Calculated properties

HfNiSb (Pnma) | PBE | unit cell volume (12 atoms) 211.9 Å³
Fe2Ni3Pt (P4/mmm) | SevenNet-l3i5 (machine-learned potential) | unit cell volume (6 atoms) 72.17 Å³ | volume per atom 12.03 Å³
Fe3Cu (Pm-3m) | BEEF-vdW (remark: doubtful) | unit cell volume (4 atoms) 48.06 Å³
Cu2In3Sb2 (C2/m) | HSE06 | cell volume V (Z = 2) 313.7 Å³ | volume per atom 22.41 Å³
BaAl4 (I4/mmm) | r2SCAN | unit cell volume (10 atoms) 236.4 Å³ | volume per atom 23.64 Å³
W2RuIr9 (P4/mmm) | r2SCAN | unit cell volume (12 atoms) 172.2 Å³
Si3C (P-3m1) | GFN1-xTB (tight binding) | unit cell volume (8 atoms) 130.3 Å³ | volume per atom 16.29 Å³
ZrMoO4 (P21/c) | r2SCAN | cell volume V (72 atoms) 833.0 Å³